Calculated properties

## rhombohedral SrGe2As2 (R-3m, rhombohedral), 2D sheet, 2 layers
LDA results
remark: doubtful: the gap is so narrow that the bands may be crossed or inverted
calculated E_gap: 0.12 eV

## tetragonal CrRu2Ir intermetallic (P4/mmm, tetragonal)
r2SCAN results
calculated E_gap: 0.00 eV

## LaTeBr (P4/nmm)
GW (G0W0 from HSE06) results
calculated E_gap: 1.39 eV

## orthorhombic bismuth molybdenum nitride BiMoN3 (Ama2, orthorhombic)
HSE06 results
calculated E_gap: 1.35 eV